DFT results

Cl4Cs2Ge (I4/mmm) / r2SCAN+rVV10 / abs(C_Q) for Ge 0.129 MHz / max. NQR freq. (Ge) 0.021 MHz
F6NaPdRb2 (I4/mmm) / DFT-r2SCAN / abs(C_Q) for Na 1.83 MHz / max. NQR freq. (Na) 0.915 MHz
Cu3InSe4Ti (P21/m) / DFT-r2SCAN / abs(C_Q) for Ti 6.62 MHz / max. NQR freq. (Ti) 1.42 MHz
BaCaGa (P4/nmm) / DFT-r2SCAN / abs(C_Q) for Ca 0.448 MHz / max. NQR freq. (Ca) 0.096 MHz / Ga-site V_zz -0.94 ×10²¹ V/m² / quadrupole asymmetry parameter for gallium 0.00 / abs(C_Q) for Ga 3.90 MHz / max. NQR freq. (Ga) 1.95 MHz
GaMnNi4 (C2/m) / DFT-r2SCAN / abs(C_Q) for Ga 3.82 MHz / max. NQR freq. (Ga) 1.91 MHz
AsHO4Sr (P2/c) / DFT-r2SCAN / abs(C_Q) for H 0.029 MHz / max. NQR freq. (H) 0.029 MHz / As-site V_zz -10.3 ×10²¹ V/m² / quadrupole asymmetry parameter for arsenic 0.63 / abs(C_Q) for As 77.8 MHz / max. NQR freq. (As) 41.4 MHz
CaGeLa (P-62m) / DFT-r2SCAN / abs(C_Q) for La 42.0 MHz / max. NQR freq. (La) 8.99 MHz
AlHfZr2 (P4/mmm) / DFT-r2SCAN / abs(C_Q) for Zr 1.06 MHz / max. NQR freq. (Zr) 0.307 MHz / Al-site V_zz -0.18 ×10²¹ V/m² / quadrupole asymmetry parameter for aluminum 0.00 / abs(C_Q) for Al 0.639 MHz / max. NQR freq. (Al) 0.192 MHz
Cu4AuZn4 (I4/mmm) / DFT-r2SCAN / abs(C_Q) for Zn 3.48 MHz / max. NQR freq. (Zn) 0.943 MHz
SrCaZnSi3 (Fmmm) / DFT-r2SCAN / abs(C_Q) for Ca 0.699 MHz / max. NQR freq. (Ca) 0.150 MHz / Zn-site V_zz 3.93 ×10²¹ V/m² / quadrupole asymmetry parameter for zinc 0.32 / abs(C_Q) for Zn 11.6 MHz / max. NQR freq. (Zn) 3.41 MHz
Br4MgNa2 (Cmmm) / r2SCAN+rVV10 / abs(C_Q) for Mg 1.32 MHz / max. NQR freq. (Mg) 0.368 MHz
MoNb2Rh (P4/mmm) / DFT-r2SCAN / abs(C_Q) for Mo 2.73 MHz / max. NQR freq. (Mo) 0.818 MHz / Rh-site V_zz -8.12 ×10²¹ V/m² / quadrupole asymmetry parameter for rhodium 0.00
LaP2Pd2Sr (P63/mmc) / DFT-r2SCAN / abs(C_Q) for La 25.5 MHz / max. NQR freq. (La) 5.45 MHz / P-site V_zz -4.25 ×10²¹ V/m² / quadrupole asymmetry parameter for phosphorus 0.00
K2RuW3O12 (R-3m) / DFT-r2SCAN / abs(C_Q) for Ru 210 MHz / max. NQR freq. (Ru) 63.0 MHz / W-site V_zz -29.8 ×10²¹ V/m² / quadrupole asymmetry parameter for tungsten 0.20
CuNiS4Sb (Imma) / DFT-r2SCAN / abs(C_Q) for Ni 8.94 MHz / max. NQR freq. (Ni) 4.49 MHz / Sb-site V_zz -9.64 ×10²¹ V/m² / quadrupole asymmetry parameter for antimony 0.24 / abs(C_Q) for Sb 127 MHz / max. NQR freq. (Sb) 37.6 MHz
Al4HfV2 (I4/mmm) / DFT-r2SCAN / abs(C_Q) for V 7.27 MHz / max. NQR freq. (V) 1.56 MHz / Al-site V_zz -2.10 ×10²¹ V/m² / quadrupole asymmetry parameter for aluminum 0.03 / abs(C_Q) for Al 7.43 MHz / max. NQR freq. (Al) 2.23 MHz